Computed values

Formula & Space group & System & Functional & Remark & Result & experiment \\
\hline
hexagonal TiNiGa & P-62m, No. 189 & - & DFT (PBEsol) & - & formation enthalpy -0.60 eV per atom & - \\
tetragonal Hf2GaBi3 & P-4m2, No. 115 & -4.5% biaxial strain parallel to (001), zero out-of-plane strain & DFT (r2SCAN) & - & ⟨dNN⟩ 2.884 Å; shortest Ga–neighbor distance in the first coordination shell 2.733 Å; largest Ga–ligand distance in the first coordination shell 2.973 Å & - \\
Rb3RuH7 & Fmm2 & - & DFT (r2SCAN) & - & average electron effective mass 0.87 m_0 & - \\
trigonal Sc3Ru2Ir & P-3m1, No. 164 & (10-10) facet, t_film = 3.9 Å & vdW-DF & - & work function Φ 2.07 eV & - \\
NbC(100)/PbS(100) interface & - & - & r2SCAN+rVV10 & - & shortest interfacial contact distance 2.93 Å & - \\
rhombohedral RaNb2O3(PO4)2 & R-3c, No. 167 & - & DFT (r2SCAN) & - & lattice contribution to the thermal conductivity along a at 300 K (Boltzmann transport, r2SCAN functional) 1.80 W/(m·K); b-axis κl at T = 300 K obtained by solving the BTE with the r²SCAN functional 1.80 W/(m·K); lattice thermal conductivity κL in the c direction at 300 K from the phonon BTE with the r2SCAN functional 1.25 W/(m·K); phonon mean free path at 50% cumulative lattice thermal conductivity at 300 K (BTE, r2SCAN) 5.7 nm; isotope-pure κph at T = 300 K, averaged over directions (BTE, r2SCAN) 1.62 W/(m·K); Γ_4ph/Γ_total of heat-carrying phonons at 300 K (r2SCAN, BTE) 13.4 % & - \\
orthorhombic Ti8Pt7Al15 & Imm2, No. 44 & - & DFT (r2SCAN) & - & magnetic polarization J 0.023 T; spin polarisation at the Fermi level 14 % & - \\
trigonal KSr2IrH8 & P-3m1, No. 164 & - & DFT (r2SCAN) & - & per-atom electron population of the occupied K(3p) states 6.0; occupied K 3p band centre relative to the VBM -14.31 eV; per-atom electron population of the occupied Ir(5d) states 8.2; occupied Ir 5d band centre relative to the VBM -3.30 eV; per-atom electron population of the occupied H(1s) states 1.4; occupied H 1s band centre relative to the VBM -3.56 eV & - \\
orthorhombic LiMn(HPO4)2 & P21212, No. 18 & - & r2SCAN+U & - & m(Mn) 3.37 Bohr magnetons & - \\
monoclinic Au4Cu5Zn & C2/m, No. 12 & - & DFT (PBEsol) & - & V/N 13.9 Å³/atom & - \\
2H-WS2 & P63/mmc & Ru on W's site, in the growth that favours it most & r2SCAN+rVV10 with HSE06 band edges & - & charge-state +2 formation energy (EF at the VB maximum) 1.95 eV; charge-state +1 formation energy (EF at the VB maximum) 1.89 eV; charge-state 0 formation energy (EF at the VB maximum) 2.37 eV; charge-state -1 formation energy (EF at the VB maximum) 3.73 eV; charge-state -2 formation energy (EF at the VB maximum) 5.42 eV & - \\
SrAl2O4 & P63 & at 600 K & DFT (r2SCAN) & - & cubic anharmonic force as a percentage of the harmonic force at classical thermal displacements 21; Γ_4ph as a percentage of Γ_total for heat-carrying phonons 23; Wigner coherence term as a percentage of total κL 73 & - \\
BaSn2Te3 & C2/c & - & PET-OMat-S (machine-learned potential) & - & V/N 41.8 Å³/atom & - \\
orthorhombic YAlSe3 & Ama2, No. 40 & - & r2SCAN+rVV10 & - & in-plane electron mass 0.44 m_0; electron density-of-states effective mass 1.1 m_0; NC (300 K) 3e+19 per cm³; energy distance from the lowest conduction band to the next 0.05 eV; mh 1.5 m_0; intralayer hole effective mass 1.3 m_0 & - \\
tetragonal CrPd3Au12 & P4/mmm, No. 123 & - & DFT (r2SCAN) & - & first-neighbor distance r(Au–Au) 2.87 Å; shortest Pd–Au bond length 2.87 Å; shortest Cr–Au bond length 2.88 Å & - \\
cubic Ba2AuP & Fm-3m, No. 225 & - & DFT (PBEsol) & doubtful & static dielectric constant ε0 38.4 & - \\
BiScO4 & Cmmm & N on O's site, site 4j at 0 0.2 0.5 & r2SCAN with HSE06 band edges & - & transition level ε(0/+) measured from the VBM 0.07 eV; transition level ε(0/+) measured down from the CBM 1.67 eV & - \\
hexagonal Sr3V2O3S4 & P63, No. 173 & calculated at 300 K & DFT (r2SCAN) & - & phonon thermal conductivity (κph) 1.4 W/(m·K); kL (no isotope scattering) 1.4 W/(m·K); phonon thermal conductivity for a grain size of 100 nm 1.1 W/(m·K); phonon thermal diffusivity Dph 0.78 mm²/s; CV/V 1.79 MJ/(m³ K); mode-heat-capacity-weighted average anharmonic linewidth as a percentage of frequency 2.7 & - \\
CoCrSe3 & Cmc21 & - & DFT (r2SCAN) & - & per-atom electron population of the occupied Co(3d) states 7.7; normalized first moment of the occupied Co 3d projected density of states about EF -2.19 eV; per-atom electron population of the occupied Cr(3d) states 4.8; normalized first moment of the occupied Cr 3d projected density of states about EF -2.50 eV; per-atom electron population of the occupied Se(4p) states 4.5; normalized first moment of the occupied Se 4p projected density of states about EF -3.55 eV & - \\
monoclinic Ba2LaBiO6 & P21/c, No. 14 & - & DFT (r2SCAN) & - & formation enthalpy -2.60 eV per atom & - \\
monoclinic In5AlP3Sb3 & Cm, No. 8 & - & hybrid DFT (HSE06) & - & calculated largest energy gap near the Fermi level 0.561 eV; calculated energy gap between occupied and unoccupied states 0.561 eV & - \\
monoclinic FeCr(PO4)2 & P21/m, No. 11 & - & r2SCAN+U & - & hole effective mass along the b axis 9.1 m_0; hole effective mass along the a axis 9.3 m_0 & - \\
triclinic MnTa3(PO4)6 & P1, No. 1 & - & r2SCAN+U & - & effective density of states in the valence band at 300 K 5e+20 per cm³; spacing between the uppermost valence band and the next one of like spin 1.03 eV; energy distance to the opposite-spin VBM 1.08 eV & - \\
hexagonal LaAgPb & P63mc, No. 186 & - & DFT (r2SCAN) & - & CIE L* 79; redness (a*) 2; CIELAB b* (+ yellow, − blue) 0.00; metric chroma C*ab 2 & - \\
tetragonal ZrWCoSi2 & I-4m2, No. 119 & neutral silicon vacancy, 25-atom host supercell & hybrid DFT (HSE06) & - & DOS within ~0.4 eV of EF 0.428 states/eV per atom; spin polarization ratio near the Fermi energy -6.70 %; net magnetic moment of the simulation cell (spin only) 9.195 Bohr magnetons; largest atomic spin magnetic moment 1.763 Bohr magnetons & - \\
Ca3CrN4 & Pnma & - & DFT (r2SCAN) & - & shortest Cr–N bond length 1.72 Å; shortest Ca–N bond length 2.32 Å & - \\
Hg2NiTeO6 & R-3 & - & r2SCAN+U & with spin-orbit coupling & E_hull (compound itself excluded from the hull) 43 meV/atom & - \\
tetragonal AlSi2 & I41/amd, No. 141 & - & DFT (r2SCAN) & - & formation enthalpy 0.23 eV per atom & - \\
rock-salt InSe & Fm-3m & - & optB88-vdW & - & bulk elastic modulus 51 GPa & bulk modulus 51.2 GPa (rock-salt, high-pressure phase, extrapolated to zero pressure, powder XRD) \\
triclinic CaZnFe(AsO4)2(O2) & P-1, No. 2 & - & r2SCAN+U & - & single-axis rms displacement u_rms (Ca, 0 K) 0.058 Å; single-axis rms displacement u_rms (Zn, 0 K) 0.045 Å; single-axis rms displacement u_rms (Fe, 0 K) 0.042 Å; single-axis rms displacement u_rms (As, 0 K) 0.036 Å; single-axis rms displacement u_rms (O, 0 K) 0.060 Å & - \\
monoclinic Ba2PdAs2 & C2/m, No. 12 & (20-1) facet, outermost layer As, subsurface Ba & r2SCAN+rVV10 & - & work function Φ 3.03 eV & - \\
monoclinic B4As3P & Cm, No. 8 & - & DFT (PBEsol) & - & formation enthalpy -0.12 eV per atom & - \\